- Li2TaO3 (P21/m): r2SCAN unit cell volume 228.2 Å³, number of formula units Z 4
- Cs$_{4}$Sb$_{4}$TeSe$_{4}$S$_{3}$ (P$\bar{1}$, No. 2): r²SCAN+rVV10 unit cell volume 1118 Å³, number of formula units Z 2, volume per atom 34.94 Å³